First-principles data

r2SCAN+U gives chromium(III) tetraphosphate (P2_1/c) a vibrational Helmholtz free energy at 50 K of 101 meV per atom, a vibrational Helmholtz free energy at 100 K of 100 meV per atom, a vibrational Helmholtz free energy at 200 K of 94 meV per atom, a vibrational Helmholtz free energy at 298 K of 82 meV per atom, a vibrational Helmholtz free energy at 600 K of 18 meV per atom and a vibrational Helmholtz free energy at 1000 K of -118 meV per atom. r2SCAN+rVV10 with HSE06 band edges gives Y on Ba's site in BaLaAuSeS2 (Cmcm) (in the growth that favours it most) (remark: further charges may be stable) a formation energy in the +1 charge state with the Fermi level at the valence band maximum of 0.41 eV and a formation energy in the -1 charge state with the Fermi level at the valence band maximum of 3.92 eV. r2SCAN+rVV10 gives SnSr2SbAs (P2_1/m) an rms atomic displacement of strontium per Cartesian direction at 298 K of 0.124 Å, an rms atomic displacement of tin per Cartesian direction at 298 K of 0.123 Å, an rms atomic displacement of antimony per Cartesian direction at 298 K of 0.126 Å and an rms atomic displacement of arsenic per Cartesian direction at 298 K of 0.120 Å. r2SCAN+rVV10 gives La4Pt3Si (Pmm2) a bulk elastic modulus of 86 GPa. r2SCAN with HSE06 band edges predicts that the WSi2–Si(111) interface, with Sb segregated at the interface (remark: this method failed its lab check) has a Schottky barrier to the conduction band of 0.39 eV and a Schottky barrier to the valence band of 0.73 eV. r2SCAN+rVV10 gives BaN (C2/m) a vibrational Helmholtz free energy at 50 K of 41 meV per atom, a vibrational Helmholtz free energy at 100 K of 36 meV per atom, a vibrational Helmholtz free energy at 200 K of 15 meV per atom, a vibrational Helmholtz free energy at 298 K of -16 meV per atom, a vibrational Helmholtz free energy at 600 K of -152 meV per atom and a vibrational Helmholtz free energy at 1000 K of -390 meV per atom. MACE-MPA-0+D3(BJ) (machine-learned potential) gives CdLiPO4 (I-4) a bulk elastic modulus of 62 GPa. r2SCAN gives GaCu3Sc2 (R-3m) a L* value of 78, a redness (a*) of -1, a CIELAB b* of 12 and a CIELAB chroma C* of 12. HSE06 with spin–orbit coupling gives electrons in Sb2Te3 (C2/m) a S at carrier concentration 1e+18 cm⁻³ and T = 300 K of -377 uV/K, a S at carrier concentration 1e+19 cm⁻³ and T = 300 K of -202 uV/K, a S at carrier concentration 1e+20 cm⁻³ and T = 300 K of -72 uV/K and a S at carrier concentration 1e+21 cm⁻³ and T = 300 K of -22 uV/K. r2SCAN predicts that Rh2CaSrGe2 (P4mm) has a plasma energy of 3.56 eV, a Fermi-surface rms average of v_F of 4.08 ×10⁵ m/s, a ρ_0λ product of 16.8 ×10⁻¹⁶ Ω m², a smallest intraband plasma frequency of 3.47 eV, an ω_p,max of 3.74 eV and a product of resistivity and electron mean free path along the most favourable axis of 15.9 ×10⁻¹⁶ Ω m². optB88-vdW predicts that Au3Pd7(100) (C2/m) (14.0 Å film) has a vacuum work function of 5.1 eV. PET-OMat-S (machine-learned potential) predicts that ZnLuMg (P-62m) has a lowest q = 0 optical phonon frequency ν_opt (minus sign if imaginary) of 68.52 cm⁻¹.